Calculated properties

NaGeO(AsO₄) (space group C2/c, No. 15) / DFT (r2SCAN) / Na a-axis RMS displacement at 298 K: 0.112 Å / rms displacement of Na along the b axis at 298 K: 0.085 Å / u_rms of Na along c at 298 K: 0.133 Å / Ge a-axis RMS displacement at 298 K: 0.067 Å / rms displacement of Ge along the b axis at 298 K: 0.062 Å / u_rms of Ge along c at 298 K: 0.053 Å
YBi₂O₄I (space group P4/mmm, No. 123) / DFT (r2SCAN) / u_rms of Y along c at 298 K: 0.089 Å / Y RMS displacement ⊥ c at 298 K: 0.071 Å / u_rms of Bi along c at 298 K: 0.078 Å / Bi RMS displacement ⊥ c at 298 K: 0.075 Å / u_rms of O along c at 298 K: 0.096 Å / O RMS displacement ⊥ c at 298 K: 0.081 Å
tetragonal dimagnesium cobalt pentahydride / DFT (r2SCAN) / u_rms of Mg along c at 298 K: 0.095 Å / Mg RMS displacement ⊥ c at 298 K: 0.092 Å / u_rms of Co along c at 298 K: 0.069 Å / Co RMS displacement ⊥ c at 298 K: 0.068 Å / u_rms of H along c at 298 K: 0.181 Å / H RMS displacement ⊥ c at 298 K: 0.149 Å
Hf₅BN₄ (space group I4/m, No. 87) / DFT (r2SCAN) / u_rms of Hf along c at 298 K: 0.052 Å / Hf RMS displacement ⊥ c at 298 K: 0.052 Å / u_rms of B along c at 298 K: 0.057 Å / B RMS displacement ⊥ c at 298 K: 0.058 Å / u_rms of N along c at 298 K: 0.061 Å / N RMS displacement ⊥ c at 298 K: 0.061 Å
barium silver scandium telluride BaAgScTe₃ (space group P2₁/m, No. 11) / r2SCAN+rVV10 / Sc a-axis RMS displacement at 298 K: 0.109 Å / rms displacement of Sc along the b axis at 298 K: 0.103 Å / u_rms of Sc along c at 298 K: 0.110 Å / Te a-axis RMS displacement at 298 K: 0.115 Å / rms displacement of Te along the b axis at 298 K: 0.100 Å / u_rms of Te along c at 298 K: 0.104 Å
strontium dysprosium sulfide SrDy₂S₄ (space group Pnma, No. 62) / DFT (r2SCAN) / S a-axis RMS displacement at 298 K: 0.097 Å / rms displacement of S along the b axis at 298 K: 0.085 Å / u_rms of S along c at 298 K: 0.092 Å
NaNdO2 (space group I41/amd) / DFT (r2SCAN) / u_rms of Na along c at 298 K: 0.220 Å / Na RMS displacement ⊥ c at 298 K: 0.092 Å / u_rms of Nd along c at 298 K: 0.074 Å / Nd RMS displacement ⊥ c at 298 K: 0.070 Å / u_rms of O along c at 298 K: 0.097 Å / O RMS displacement ⊥ c at 298 K: 0.084 Å
magnesium nickel titanium oxide MgNiTi₂O₆ (space group R3, No. 146) / r2SCAN+U / u_rms of Mg along c at 298 K: 0.072 Å / Mg RMS displacement ⊥ c at 298 K: 0.071 Å / u_rms of Ni along c at 298 K: 0.065 Å / Ni RMS displacement ⊥ c at 298 K: 0.064 Å / u_rms of Ti along c at 298 K: 0.061 Å / Ti RMS displacement ⊥ c at 298 K: 0.060 Å
yttrium vanadium oxide Y₃VO₆ (space group R-3, No. 148) / r2SCAN+U / u_rms of Y along c at 298 K: 0.070 Å / Y RMS displacement ⊥ c at 298 K: 0.063 Å / u_rms of V along c at 298 K: 0.067 Å / V RMS displacement ⊥ c at 298 K: 0.061 Å / u_rms of O along c at 298 K: 0.083 Å / O RMS displacement ⊥ c at 298 K: 0.078 Å
RbFe(SO₄)₂ (space group P-3, No. 147) / r2SCAN+U / u_rms of Rb along c at 298 K: 0.165 Å / Rb RMS displacement ⊥ c at 298 K: 0.134 Å / u_rms of Fe along c at 298 K: 0.103 Å / Fe RMS displacement ⊥ c at 298 K: 0.081 Å / u_rms of S along c at 298 K: 0.098 Å / S RMS displacement ⊥ c at 298 K: 0.081 Å
Cs3Mo2O7Br (space group P63/mmc) / DFT (r2SCAN) / u_rms of Cs along c at 298 K: 0.138 Å / Cs RMS displacement ⊥ c at 298 K: 0.158 Å / u_rms of Mo along c at 298 K: 0.103 Å / Mo RMS displacement ⊥ c at 298 K: 0.133 Å / u_rms of O along c at 298 K: 0.149 Å / O RMS displacement ⊥ c at 298 K: 0.177 Å
BaSrMgTe3 (space group Pnma) / r2SCAN+rVV10 / Mg a-axis RMS displacement at 298 K: 0.122 Å / rms displacement of Mg along the b axis at 298 K: 0.114 Å / u_rms of Mg along c at 298 K: 0.124 Å / Te a-axis RMS displacement at 298 K: 0.118 Å / rms displacement of Te along the b axis at 298 K: 0.111 Å / u_rms of Te along c at 298 K: 0.116 Å
strontium calcium vanadium oxide SrCa₂V₂O₈ (space group R-3, No. 148) / DFT (r2SCAN) / u_rms of Sr along c at 298 K: 0.073 Å / Sr RMS displacement ⊥ c at 298 K: 0.148 Å / u_rms of Ca along c at 298 K: 0.083 Å / Ca RMS displacement ⊥ c at 298 K: 0.096 Å / u_rms of V along c at 298 K: 0.070 Å / V RMS displacement ⊥ c at 298 K: 0.077 Å
InCr(BO₃)₂ (space group R-3, No. 148) / r2SCAN+U / u_rms of O along c at 298 K: 0.081 Å / O RMS displacement ⊥ c at 298 K: 0.065 Å
BaAu (space group Pnma) / DFT (r2SCAN) / Ba a-axis RMS displacement at 298 K: 0.129 Å / rms displacement of Ba along the b axis at 298 K: 0.128 Å / u_rms of Ba along c at 298 K: 0.125 Å / Au a-axis RMS displacement at 298 K: 0.135 Å / rms displacement of Au along the b axis at 298 K: 0.142 Å / u_rms of Au along c at 298 K: 0.143 Å
sodium zinc orthophosphate (NaZnPO₄) (space group P2₁/c, No. 14) / DFT (r2SCAN) / Na a-axis RMS displacement at 298 K: 0.130 Å / rms displacement of Na along the b axis at 298 K: 0.139 Å / u_rms of Na along c at 298 K: 0.118 Å / Zn a-axis RMS displacement at 298 K: 0.106 Å / rms displacement of Zn along the b axis at 298 K: 0.101 Å / u_rms of Zn along c at 298 K: 0.099 Å
barium thallium bromide Ba₃TlBr (space group P2₁/m, No. 11) / r2SCAN+rVV10 / Br a-axis RMS displacement at 298 K: 0.146 Å / rms displacement of Br along the b axis at 298 K: 0.149 Å / u_rms of Br along c at 298 K: 0.161 Å
Mn2(HPO3)F2 (space group Pnma) / r2SCAN+U / P a-axis RMS displacement at 298 K: 0.088 Å / rms displacement of P along the b axis at 298 K: 0.072 Å / u_rms of P along c at 298 K: 0.089 Å / O a-axis RMS displacement at 298 K: 0.110 Å / rms displacement of O along the b axis at 298 K: 0.085 Å / u_rms of O along c at 298 K: 0.115 Å
InAl₃(BO₃)₄ (space group R32, No. 155) / DFT (r2SCAN) / u_rms of O along c at 298 K: 0.076 Å / O RMS displacement ⊥ c at 298 K: 0.064 Å
MgCo₂SbO₆ (space group R3, No. 146) / r2SCAN+U / u_rms of Mg along c at 298 K: 0.071 Å / Mg RMS displacement ⊥ c at 298 K: 0.069 Å / u_rms of Co along c at 298 K: 0.066 Å / Co RMS displacement ⊥ c at 298 K: 0.058 Å / u_rms of Sb along c at 298 K: 0.056 Å / Sb RMS displacement ⊥ c at 298 K: 0.051 Å
scandium orthotantalate (ScTaO₄) (space group P2₁/c, No. 14) / DFT (r2SCAN) / O a-axis RMS displacement at 298 K: 0.074 Å / rms displacement of O along the b axis at 298 K: 0.077 Å / u_rms of O along c at 298 K: 0.074 Å
RuAsP (space group P2/m, No. 10) / DFT (r2SCAN) / P a-axis RMS displacement at 298 K: 0.057 Å / rms displacement of P along the b axis at 298 K: 0.065 Å / u_rms of P along c at 298 K: 0.060 Å
LaGeS3 (space group P21/c) / DFT (r2SCAN) / La a-axis RMS displacement at 298 K: 0.107 Å / rms displacement of La along the b axis at 298 K: 0.095 Å / u_rms of La along c at 298 K: 0.104 Å / Ge a-axis RMS displacement at 298 K: 0.098 Å / rms displacement of Ge along the b axis at 298 K: 0.097 Å / u_rms of Ge along c at 298 K: 0.103 Å
AgBi₂S₃Cl (space group P2₁/m, No. 11) / DFT (r2SCAN) / S a-axis RMS displacement at 298 K: 0.124 Å / rms displacement of S along the b axis at 298 K: 0.109 Å / u_rms of S along c at 298 K: 0.116 Å / Cl a-axis RMS displacement at 298 K: 0.145 Å / rms displacement of Cl along the b axis at 298 K: 0.129 Å / u_rms of Cl along c at 298 K: 0.134 Å